First-principles data

tetragonal MoPd7 (#139) was studied in r2SCAN, where its avg. Bader charge (Mo) equals 1.10 e and its avg. Bader charge (Pd) equals -0.16 e.

Within r2SCAN, hexagonal BaIr3Zn2 (#191) is found to have a magnetic Curie temperature of 88 K, a mean-field transition temperature T_MF of 115 K, a Weiss temperature θ_W of 115 K and a bandwidth of spin-wave excitations of 371 meV.

A neutral O vacancy in rhombohedral Li6BaHf2Ti6O20 (#148) (O-rich) was studied in r²SCAN+U, where its E_f equals 5.50 eV.

RbLi2Be2F7 (P21/c) was studied in r²SCAN with spin–orbit coupling, where its spin-orbit-induced spin splitting in the valence band equals 0.00 meV, its valence-band linear Rashba/Dresselhaus spin-splitting coefficient equals 0.00 eV Å, its conduction band spin-splitting energy equals 0.00 meV and its k-linear conduction-band spin-splitting coefficient equals 0.00 eV Å.

P4/nmm lead chlorofluoride (001) deposited on C2/m alumina (100) was studied in r²SCAN+rVV10, where its work of separation equals 0.324 J/m², its shortest interatomic distance across the interface equals 2.80 Å and its interface dipole Δ equals -0.306 eV.

Within r²SCAN+rVV10, monoclinic ordered Tl3Te1.5S0.5 (#12) is found to have a DOS at E_F with SOC of 0.04 per eV per atom.

rhombohedral Cs2AcIO6 (#166) was studied in r2SCAN, where its m_e* (∥ ab) equals 0.74 mₑ and its electron effective mass along the c axis equals 0.96 mₑ.

Within r²SCAN+rVV10, triclinic C11H11N3S2 (#2) is found to have a ΔH_f of -0.02 eV/atom.